Compound, Symmetry, Method, VB1–VB2 splitting in the spin channel of the VBM [eV]
K2NiO2, I4/mmm, r2SCAN+U, 0.03
B7Co3IO13, "R3c, No. 161", r2SCAN+U, 0.01
Mn7O20Sr7, "P2/m, No. 10", r2SCAN+U, 0.03
Li2Ni3O14P4, "P2_1/c, No. 14", r2SCAN+U, 0.02
CsVCl3, P63/mmc, r2SCAN+U+rVV10, 0.00
IrNpO6Pb, "P-31c, No. 163", r2SCAN meta-GGA, 0.00
CuFO2, "Pmn2_1, No. 31", r2SCAN meta-GGA, 0.15
zinc-blende manganese selenide, -, r2SCAN meta-GGA, 0.00